Calculated properties

We ran r2SCAN+U on Rb3NiO3 (C2/m) and found that its field gradient Vzz (Ni) is -5.77 ×10²¹ V/m², its field gradient's asymmetry (Ni) is 0.36, its quadrupole coupling size (Ni) is 22.6 MHz and its highest NQR line (Ni) is 11.5 MHz.
We ran MACE-MPA-0 (machine-learned potential) on TiFe₂Ga (Fm3̄m) (-1.5% (001) biaxial strain) and found that its energy relative to the unstrained cell is 4.270 meV/atom and its mean in-plane stress, positive in tension is -3.617 GPa.
We ran HSE06 on Na₂₃AgSi₁₂O₃₆ (P1) and found that its theoretical band gap with spin-orbit coupling is 4.75 eV, its density is 2.77 g/cm³ and its energy above competing phases is 2 meV/atom.
When LiAg3Ga20S32 (I-42m) is calculated with HSE06, the net magnetic moment is 0.00 μB per atom.
When PdCu₁₄As (Amm2) is calculated with r2SCAN, the nearest neighbours (Cu–Cu) is 2.50 Å and the nearest neighbours (Pd–As) is 2.55 Å.
When O(P) in Be₂Si₂AsP₃ (C2) (Wyckoff position 2b at (0, 0.23, 0.5), most favourable chemical potential limit for the defect) is calculated with r2SCAN with HSE06 band edges, the formation energy with Fermi level in mid gap is 3.04 eV.
When a (100) film of SrCo2Ga2 (about 10 Å thick, with Sn for the outermost Ga) is calculated with BEEF-vdW, the density of states within about 0.2 eV of the Fermi level is 0.782 states/eV per atom, the spin polarisation near the Fermi level is -25.23 % and the largest spin moment on one atom is 1.106 μB.
We ran r2SCAN+rVV10 on Cs8H5F3 (R-3m) and found that its energy above hull is 8 meV/atom, its cohesive energy is 2.56 eV/atom and its density is 4.04 g/cm³.
When NiZr₃S₆ (R3̄) is calculated with r2SCAN, the bulk modulus is 69 GPa.
In experiments on LuI3 (R-3), the formation enthalpy is -548 kJ/mol (298 K). When LuI3 (P63/mmc) is calculated with r2SCAN+rVV10, the formation energy is -1.40 eV per atom.
We ran r2SCAN with hybrid band edges on the a-Hf₀.₆Be₀.₄O₁.₆/GaN interface (remark: a learned potential made the glass; this method failed a lab check: barrier for electrons) and found that its electron barrier is 1.956 eV.
When CrSbO4 (I-4m2) is calculated with r2SCAN+U, the electron mass (in the ab plane) is 0.48 m_e and the electron mass (along c) is 6.7 m_e.
When La₆AuS₅ (C2/m) is calculated with r2SCAN+rVV10, the absorption of a small sphere in water (400 to 700 nm) is 33 μm²/μm³ and the absorption of a small sphere in water (700 to 1350 nm) is 7.5 μm²/μm³.
When MoCuFeAl (P4mm) is calculated with WC, the density of states within about 0.2 eV of the Fermi level is 0.655 states/eV per atom and the mean Fermi velocity is 3.127 10⁵ m/s.
We ran r2SCAN on Rh₂ZrAl (Fm3̄m) and found that its wavelength (dip in reflectance) is 530 nm and its reflectance (dip in reflectance) is 31 %.
When Fe₂Pt₃Ag (P4/mmm) is calculated with r2SCAN, the plasma frequency is 6.51 eV, the rms Fermi velocity is 6.01 ×10⁵ m/s, the resistivity times mean free path is 8.38 ×10⁻¹⁶ Ω m², the lowest plasma frequency is 5.48 eV, the highest plasma frequency is 6.98 eV and the resistivity times mean free path along best axis is 6.92 ×10⁻¹⁶ Ω m².
We ran r2SCAN+rVV10 on Cs2PdI6 (Fm-3m) and found that its interband ε2 (3 eV) is 4.7 and its interband ε2 (5 eV) is 0.03.
We ran r2SCAN+DMFT at 600 K with a fixed double counting on CrTiN (P4/nmm) (double counting: fixed, bands: r2scan, kelvin: 600) and found that its magnetic ions' share of the states at the poorer edge of the gap by DMFT, taken as 0 if there is no gap or a wide band sets it is 0.00 %.
When CsErSiS₄ (P2₁2₁2₁) is calculated with r2SCAN+rVV10, the mean Bader charge (Cs) is 0.84 e, the mean Bader charge (Er) is 2.00 e, the mean Bader charge (Si) is 2.71 e and the mean Bader charge (S) is -1.39 e.
We ran r2SCAN with HSE06 band edges on Ruᵢ in rhombohedral yttrium oxyfluoride (in the growth limit that most favours this defect) and found that its formation energy with Fermi level at valence band top (charge +4) is -4.01 eV, its formation energy with Fermi level at valence band top (charge +3) is -3.69 eV, its formation energy with Fermi level at valence band top (charge +2) is -1.67 eV, its formation energy with Fermi level at valence band top (charge +1) is 2.29 eV, its formation energy with Fermi level at valence band top (charge 0) is 6.88 eV and its formation energy with Fermi level at valence band top (charge -1) is 12.78 eV.
When TiSb₂ (101) [I4/mcm]/InSb (110) [F4̄3m] is calculated with r2SCAN+rVV10, the shortest distance across is 2.78 Å and the interface dipole is -0.25 eV.
We ran r2SCAN on Hf₂Pd₂Ge (P4/mbm) and found that its colour CIELAB (L*) is 80, its colour CIELAB (a*) is 2, its colour CIELAB (b*) is 3 and its colour CIELAB (C*) is 3.
We ran r2SCAN+rVV10 shifted to the HSE06 gap on Tl₂BaNb₂O₇ (C2/m) and found that its refractive index at 589 nm (at 36° from a) is 2.32, its refractive index at 589 nm (along b) is 2.39 and its refractive index at 589 nm (at 26° from c) is 2.50.
When Cu2MnSn (Fm-3m) is calculated with r2SCAN, the unscreened plasma energy of free electrons is 6.40 eV, the lowest plasmon is 13.71 eV, the plasmonic quality −ε1/ε2 at 633 nm is 0.03, the sunlight absorbed by an opaque piece is 40 %, the daylight through a 10 nm film is 21 % and the mean interband ε2 from 800 to 2500 nm is 11.
When BaLa₃O₃ (P4/nmm) is calculated with r2SCAN, the largest atomic moment is 0.15 μB, the magnetisation is 0.10 T and the size of the spin polarisation at Fermi level is 5 %.
When Ca₃Ag₂Au₉ (Immm) is calculated with r2SCAN, the field gradient Vzz (Ag) is -5.29 ×10²¹ V/m² and the field gradient's asymmetry (Ag) is 0.76.
When Cs₂KRuO₄ (I4̄) is calculated with r2SCAN, the electron density of states mass is 14 m_e, the effective density of conduction states at 300 K is 1.3e+21 per cm³, the distance to the next conduction band of its spin is 0.01 eV, the hole mass is 14 m_e, the hole density of states mass is 13 m_e and the effective density of valence states at 300 K is 1.2e+21 per cm³.
We ran r2SCAN+rVV10 with HSE06 band edges on Li₃NbO₄ (100) [I4̄3m] on top of AuI (001) [P4₂/ncm] and found that its valence offset (film less substrate) is -2.22 eV and its conduction offset (film less substrate) is 1.16 eV.
We ran r2SCAN on Sr₅Ru₂N₆ (C2/c) and found that its electrons per atom (filled shells, Ru 4d) is 6.3, its band centre from the Fermi level (filled shells, Ru 4d) is -4.44 eV, its electrons per atom (filled shells, N 2p) is 4.4 and its band centre from the Fermi level (filled shells, N 2p) is -3.84 eV.
We ran r2SCAN+rVV10 on CsCeBeSe4 (P21/m) and found that its field gradient Vzz (Cs) is 6.04 ×10²¹ V/m², its field gradient's asymmetry (Cs) is 0.35, its quadrupole coupling size (Cs) is 0.501 MHz, its highest NQR line (Cs) is 0.106 MHz, its field gradient Vzz (Be) is 0.37 ×10²¹ V/m² and its field gradient's asymmetry (Be) is 0.64.
When vanadium substituting for Ti (next to 8 Ir and 4 Ti) in Ti₅MnIr₆ (P2/m) (substituted fraction x = 1/10) is calculated with r2SCAN+rVV10 (remark: not the ground state; doubtful: it includes the strain energy of another functional's geometry), the substitution energy is 0.75 eV.
When Hf₂VTa₆C₆ (Immm) is calculated with PET-OMat-S (machine-learned potential), the shear modulus (Hill average) is 114.2 GPa, the Young's modulus (Hill average) is 291.8 GPa, the highest zone-centre vibration of the computed cell is 713.5 cm⁻¹, the energy of mixing from HfTa2C2 and VTa2C2 in the Immm structure is 34.91 meV/atom, the Poisson's ratio (Hill average) is 0.278 and the longitudinal speed of sound in a polycrystal is 5.331 km/s.